Simulation summary

Compound & Symmetry & Functional & Result \\
\hline
arsenic triselenide & C2/m & PET-MAD-S 1.6+D3(BJ) (machine-learned potential) & volume of the conventional unit cell (Z = 4) 485.8 Å³ \\
Y$_{3}$Cu$_{2}$Ga & P-3m1 & r²SCAN+rVV10 & cell volume 255.4 Å³; number of formula units Z 2 \\
Sr$_{6}$SbP$_{5}$ & P31m & DFT (PBEsol) & unit cell volume (12 atoms) 349.2 Å³ \\
Ta2AuZn & Cmm2 & optB88-vdW & cell volume V (8 atoms) 137.2 Å³ \\
NbNi$_{3}$ & P6$_{3}$/mmc & DFT (r2SCAN) & unit cell volume (Z = 2) 96.25 Å³ \\
Bi$_{4}$S$_{4}$ICl$_{3}$ & P3m1 & HSE06+D3(BJ) & unit cell volume 338.0 Å³; number of formula units Z 1; volume per atom 28.17 Å³ \\
HfV$_{6}$Mn$_{2}$ & C2/m & HISS & unit cell volume (18 atoms) 238.1 Å³; volume per atom 13.23 Å³ \\
orthorhombic dysprosium orthoferrite & - & RPBE & volume of the unit cell 235.2 Å³; number of formula units Z 4 \\